Simulation summary

| formula | symmetry | functional | result |
|---|---|---|---|
| cadmium chloride (CdCl2) | No. 164 | PBE+D3(BJ) | unit cell volume 75.20 Å³; number of atoms in the cell 3 |
| nitrogen (N) | No. 2 | LDA | unit cell volume 64.71 Å³; number of atoms in the cell 4 |
| Na2U2O7 | C2/m | r²SCAN | unit cell volume (44 atoms) 641.5 Å³ |
| SnCdHgSe3 | P3m1 | LDA | unit cell volume (Z = 1) 180.0 Å³ |